## Sc2Al3InN6 (C2/m)
r²SCAN results
cell volume: 247.0 Å³
number of formula units Z: 2

## HfSnS4 (P2/m)
PBE+D3(BJ) results
cell volume: 133.2 Å³
number of atoms in the cell: 6

## NiRu2Hf3 (No. 123)
HSE06 results
cell volume V (6 atoms): 99.15 Å³
volume per atom: 16.52 Å³

## Al2Pd4La (No. 139)
GGA-PBEsol results
unit cell volume (Z = 2): 237.1 Å³
volume per atom: 16.94 Å³